{"formula": "Cs2Ni3Te4", "sg": "Ibam", "xc": "r²SCAN+rVV10", "volume [Å³/atom]": 29.6}
{"formula": "MgCrSiO₅", "sg": "C2/c, #15", "xc": "r²SCAN+U", "energy above hull [meV/atom]": 97, "density [g/cm³]": 3.77}